Simulation summary

## Ru2SrBaO6 in Amm2
DFT-PBEsol results
cell volume V: 250.1 Å³
number of formula units Z: 2